DFT results

formula  space group  system  functional  result
Sc₂NiRh₃  R-3m  -  r2SCAN meta-GGA  average Bader charge of Sc 1.59 e; average Bader charge of Ni -0.31 e; average Bader charge of Rh -0.96 e
In₂SiTe₆  C2/c  -  HSE06 with spin–orbit coupling  undoped electrical conductivity over relaxation time at 600 K 9.8e-05 ×10¹⁸ per Ω m s; undoped electrical conductivity over relaxation time at 900 K 0.0078 ×10¹⁸ per Ω m s
YMg3Rh4  P4/mmm  -  r2SCAN meta-GGA  reflectivity at 450 nm 51 %; reflectivity at 550 nm 55 %; reflectivity at 633 nm 54 %; reflectivity at 650 nm 55 %
cobalt digermanide  Cmce  -  r2SCAN meta-GGA  average Bader charge of Co -0.27 e; average Bader charge of Ge 0.14 e
TmNiGa₄  Cmcm  -  r2SCAN meta-GGA  modulus of elasticity in shear 53.2 GPa; E 136 GPa; Poisson's ratio 0.28; density 8.54 g cm⁻³; K 102 GPa; A^U 0.37
Nb₄AuZnC₂  P-6m2  -  r2SCAN meta-GGA  density of states at the Fermi level with spin-orbit coupling 0.53 per eV per atom
MgNi₄Al₈  I4/mmm  -  r2SCAN meta-GGA  real part of the dielectric function at 633 nm -0.59; optical dielectric constant (imaginary part, 633 nm) 17
Mg2Ir2P  P4/mbm  -  r2SCAN meta-GGA  plasma energy ħω_p 4.39 eV; RMS Fermi velocity 5.00 ×10⁵ m/s; resistivity–mean free path product (ρλ) 14.6 ×10⁻¹⁶ Ω m²; minimum plasma energy ħω_p 3.82 eV; maximum Drude plasma frequency 5.37 eV; ρλ product along the best axis 11.2 ×10⁻¹⁶ Ω m²
Ag₃Au₄Ga₂  C2/m  -  r2SCAN meta-GGA  real part of the dielectric function at 633 nm -19; optical dielectric constant (imaginary part, 633 nm) 10
BaYZn2Ge2  P-3m1  spin-orbit: if heavy  r2SCAN with the coupling to phonons  γ (r2SCAN, with SOC correction if any) 14.33 mJ/(mol K²)
Rh₄Ge₃Sb  Pm  -  r2SCAN meta-GGA  stiffness matrix element C11 310 GPa; stiffness matrix element C12 127 GPa; stiffness matrix element C13 122 GPa; stiffness matrix element C22 197 GPa; stiffness matrix element C23 135 GPa; stiffness matrix element C33 237 GPa
Co2O  P-31m  -  DFT (PBEsol)  volume per atom 9.9 Å3/atom